DFT results

Compound & Symmetry & Theory & Cell volume V [Å³] & Number of atoms in the cell \\
\hline
Pd & Fm$\bar{3}$m & WC & 58.85 & 4 \\